First-principles data

Compound; Symmetry; Functional; Remark; Result
Ba3CuTi2O8; C2/m; r2SCAN; -; "conventional cell volume 432.9 Å³; number of atoms in the cell 28"
PdAgO2; Pmmm; MACE-MPA-0 (machine-learned potential); -; "conventional cell volume (4 atoms) 55.83 Å³; volume per atom 13.96 Å³"
Ba8Sr3CaN4Bi4; I4/mmm; PBEsol; -; "conventional cell volume 1232 Å³; number of formula units Z 2; volume per atom 30.81 Å³"
NbZrSTe3; P3m1; rev-vdW-DF2; -; conventional cell volume (6 atoms) 161.8 Å³
NiAuAl2; P3m1; HSE06; -; "conventional cell volume (4 atoms) 59.65 Å³; volume per atom 14.91 Å³"
CsMn2InBr6; C2/c; r2SCAN+U+rVV10; -; "conventional cell volume (Z = 4) 1385 Å³; volume per atom 34.62 Å³"
MgZn3Si3As6Se; R3; r2SCANh; -; "conventional cell volume (hexagonal axes) 927.4 Å³; number of formula units Z 3; volume per atom 22.08 Å³"
SrHg2In2; I4/mmm; HSE06; -; "conventional cell volume 274.1 Å³; number of formula units Z 2"
NiCoAl2; P4/mmm; SevenNet-l3i5 (machine-learned potential); -; conventional cell volume (Z = 1) 47.64 Å³
CaCrF5; Immm; PBEsol; doubtful: it relaxed to a cell whose proportions differ from the given one's by over 8%; "conventional cell volume 200.4 Å³; number of atoms in the cell 14"
Cr; Im-3m; PBE; -; "conventional cell volume (2 atoms) 23.12 Å³; volume per atom 11.56 Å³"
LiVMoO6; Cm; HSE06; -; "conventional cell volume 212.9 Å³; number of formula units Z 2"
LaRhF6; R-3; SevenNet-0 (machine-learned potential); -; "conventional cell volume (hexagonal axes, Z = 3) 404.7 Å³; volume per atom 16.86 Å³"
Ag2HgO2; P43212; HSEsol; -; conventional cell volume (Z = 4) 317.8 Å³
CaPO3F; P21/m; r2SCAN; -; "conventional cell volume (Z = 2) 157.4 Å³; volume per atom 13.12 Å³"
CaBeO2; I-42d; r2SCAN; -; "conventional cell volume 161.6 Å³; number of formula units Z 4; volume per atom 10.10 Å³"